Computed values

With r²SCAN+rVV10, we obtain for Hg2P3Cl in C2/c, monoclinic a total magnetic moment of 0.00 μB per formula unit.

With r2SCAN, we obtain for LiGaO2 in Cm, monoclinic a total spin moment per formula unit of 0.00 μB.

With r2SCAN, we obtain for Zr5Ge2 in C2/c, monoclinic a magnetic moment of 0.00 μB/formula unit.

Calculations on Cs2Cd3Te4 in Ibam, orthorhombic with PBEsol yield a total spin moment of 0.00 μB/formula unit.

With TASK, we obtain for V4ZrS10 in P-3m1, trigonal (remark: another spin order may be lower) a magnetic moment of 4.01 μB/formula unit.

With r2SCAN, we obtain for PaNiSi in P-3m1, trigonal a magnetic moment per formula unit of 0.00 μB.

With r2SCAN, we obtain for KBiNiO3 in P21/m, monoclinic a total magnetic moment of 0.00 μB/formula unit.

With optB86b-vdW, we obtain for ZrCl in P-3m1, trigonal a total spin moment per formula unit of 0.00 μB.

Calculations on VMn2 in C2/m, monoclinic with optB86b-vdW+SOC (remark: doubtful; another spin order may be lower) yield a net moment of 3.32 μB/formula unit.

With PBEsol, we obtain for L21 ScPd2In a net magnetic moment of 0.00 μB/formula unit.

With PBEsol, we obtain for IrMn in P4/mmm, tetragonal a total spin moment per formula unit of 0.00 μB.

With r2SCAN, we obtain for PbGeO4 in Pbcn, orthorhombic a net magnetisation per formula unit of 0.00 μ_B.

With r2SCAN, we obtain for La2Mn3N4 in P-1 a net magnetic moment of 0.00 μB per formula unit.

With r2SCAN, we obtain for Dy2Ni2Sb in P4/mbm, tetragonal (remark: 4f moments left out) a magnetic moment of 0.00 μB per formula unit.

With r2SCAN, we obtain for Sr2CdIrO6 in P21/c, monoclinic a net magnetic moment of 0.00 μB/formula unit.

With r2SCAN, we obtain for Sm2ZnNiO6 in P21/c, monoclinic (remark: 4f moments left out) a total magnetic moment of 0.00 μB/formula unit.

With r²SCAN+U, we obtain for coffinite (USiO4) a magnetic moment of 0.00 μB/formula unit.

With r2SCAN, we obtain for Sc2Cl3 in Pbam, orthorhombic a total spin moment of 0.00 μB per formula unit.

With PBE0, we obtain for Mg2MnWO6 in R3 a magnetic moment per formula unit of 0.00 μB.

Calculations on SrMg4O5 in Cmcm, orthorhombic with r2SCAN yield a total spin moment per formula unit of 0.00 μB.

With r2SCAN, we obtain for Mn2Al3In in Fmmm, orthorhombic (remark: another spin order may be lower) a magnetic moment of 4.36 μB/formula unit.

With r²SCAN+U, we obtain for AlVSbO6 in P42nm, tetragonal a total magnetic moment of 0.00 μB/formula unit.

With r²SCAN+rVV10, we obtain for LaAcCl6 in P-3, trigonal a total magnetic moment of 0.00 μB/formula unit.

Calculations on K3BN2 in Pnnm, orthorhombic with r²SCAN+rVV10 yield a net magnetic moment of 0.00 μB per formula unit.

With LDA, we obtain for Sb2ScFeO6 in R3m, rhombohedral (remark: not the ground state) a total magnetic moment of 5.0 μB/formula unit.

With r2SCAN, we obtain for ZrTi3 in P6/mmm, hexagonal a total magnetic moment of 0.00 μB per formula unit.

With r2SCAN, we obtain for Fe3IrAl4 in Pmmm, orthorhombic a total magnetic moment per formula unit of 1.71 μB.

With r2SCAN, we obtain for rocksalt MgTe a total spin moment per formula unit of 0.00 μB.

Calculations on ZrNbAl in I4/mmm, tetragonal with r2SCAN yield a magnetic moment of 0.00 μB per formula unit.

Calculations on LiTiIn2 in Cmmm, orthorhombic with r2SCAN yield a total spin moment of 0.00 μB per formula unit.

Calculations on Fe3CoPtNi3 in Pmm2, orthorhombic with PBEsol (remark: another spin order may be lower) yield a total spin moment of 11.88 μB/formula unit.

Calculations on B2 GdRh with HSEsol yield a total spin moment per formula unit of 6.9 μB.